Simulation summary

FeRbTe2 (F222) / r2SCAN+rVV10 / total magnetic moment 0.00 μB/formula unit
Pt2PdCo3 (P3m1) / rMS-RPBEl (remark: another spin order may be lower) / net moment per formula unit 6.52 μB
C5F2Y2Zr4 (R-3m) / r2SCAN+rVV10 / magnetic moment 0.00 μB/formula unit
Ag2Co2Cu (I4mm) / hybrid DFT (HSE06) (remark: another spin order may be lower) / net moment 4.03 μB/formula unit
Au3Pt2Y (Imm2) / DFT (r2SCAN) / magnetic moment per formula unit 0.00 μB
AlCr2Mo (Fm-3m) / DFT (PBEsol) (remark: another spin order may be lower) / total spin moment per formula unit 2.90 μB
Cu3O4V (I-42m) / r2SCAN+rVV10 / net magnetisation 0.00 μB per formula unit
rutile IrO2 / DFT (r2SCAN) / net moment 0.00 μB/formula unit
AgFeOBr2 (C2/c) / r2SCAN+U+rVV10 / total magnetic moment per formula unit 0.00 μB
Ni3Cu (C2/m) / DFT (r2SCAN) / magnetic moment 1.93 μB per formula unit
CoRuSi (P4/nmm) / vdW-DF-C09 / net moment per formula unit 0.00 μB
CaCuS3Sb (Pmn21) / r2SCAN+rVV10 / total spin moment 0.00 μB per formula unit
Fe4CoAl2 (R-3m) / DFT (r2SCAN) / magnetic moment 11.04 μB per formula unit
melilite-type O7Pb2Si2Zn / DFT (r2SCAN) / magnetic moment 0.00 μB per formula unit
Co5Mo2Rh (Amm2) / DFT (PBEsol) (remark: other calculations of this phase find no net moment) / magnetic moment per formula unit 1.59 μB
L10 FeNi (P4/mmm) / DFT (PBEsol) / magnetic moment 3.15 μB/formula unit